With r2SCAN, we obtain for La2Ag3GaAl4 (P-4m2) a quadrupole coupling size (Ga) of 24.8 MHz and a highest NQR line (Ga) of 12.4 MHz.

Calculations on CaSc2Rh3 (P4/mmm) with r2SCAN yield a quadrupole coupling size (Sc) of 2.01 MHz and a highest NQR line (Sc) of 0.431 MHz.

Calculations on RbKLi2S2 (P4mm) with r2SCAN yield a quadrupole coupling size (K) of 1.74 MHz, a highest NQR line (K) of 0.869 MHz, a field gradient Vzz (Li) of 0.085 ×10²¹ V/m², a field gradient's asymmetry (Li) of 0.23, a quadrupole coupling size (Li) of 0.083 MHz and a highest NQR line (Li) of 0.042 MHz.

With r2SCAN+U, we obtain for orthorhombic perovskite potassium trifluoromanganate (Pnma) a quadrupole coupling size (Mn) of 1.09 MHz and a highest NQR line (Mn) of 0.294 MHz.

With r2SCAN, we obtain for CuAl2-type dimolybdenum boride a quadrupole coupling size (B) of 1.18 MHz and a highest NQR line (B) of 0.590 MHz.

With r2SCAN, we obtain for CrRu3 (P63/mmc) a quadrupole coupling size (Ru) of 4.61 MHz and a highest NQR line (Ru) of 1.33 MHz.

With r2SCAN+rVV10, we obtain for Ru(HF2)F4 (P-1) a quadrupole coupling size (H) of 0.067 MHz and a highest NQR line (H) of 0.055 MHz.

Calculations on CsLi2I3 (Cmcm) with r2SCAN+rVV10 yield a quadrupole coupling size (Li) of 0.052 MHz and a highest NQR line (Li) of 0.029 MHz.

With r2SCAN, we obtain for K4Al3Si3O12Cl (P-43n) a quadrupole coupling size (Al) of 1.15 MHz, a highest NQR line (Al) of 0.344 MHz, a field gradient Vzz (Si) of 0.20 ×10²¹ V/m², a field gradient's asymmetry (Si) of 0.00, a field gradient Vzz (O) of 6.66 ×10²¹ V/m² and a field gradient's asymmetry (O) of 0.09.

With r2SCAN+rVV10, we obtain for MoSb (P4/nmm) a quadrupole coupling size (Sb) of 193 MHz and a highest NQR line (Sb) of 57.8 MHz.

With r2SCAN, we obtain for Ba2Au3Ga4Ge (P-4m2) a quadrupole coupling size (Ge) of 59.8 MHz and a highest NQR line (Ge) of 9.97 MHz.

Calculations on La2Ag3In4Ga (P-4m2) with r2SCAN yield a quadrupole coupling size (Ga) of 18.3 MHz and a highest NQR line (Ga) of 9.17 MHz.

With r2SCAN, we obtain for Ti4NbN4 (I4/m) a quadrupole coupling size (Nb) of 54.3 MHz, a highest NQR line (Nb) of 9.06 MHz, a field gradient Vzz (N) of -0.60 ×10²¹ V/m², a field gradient's asymmetry (N) of 0.25, a quadrupole coupling size (N) of 0.294 MHz and a highest NQR line (N) of 0.239 MHz.

With r2SCAN, we obtain for MgMn2B6 (Immm) a quadrupole coupling size (Mn) of 18.3 MHz and a highest NQR line (Mn) of 5.19 MHz.

With r2SCAN+rVV10, we obtain for InSbS3 (Pnma) a quadrupole coupling size (Sb) of 272 MHz and a highest NQR line (Sb) of 81.1 MHz.

Calculations on BaMg2Ag2Ga2 (R-3m) with r2SCAN yield a quadrupole coupling size (Ga) of 6.51 MHz and a highest NQR line (Ga) of 3.26 MHz.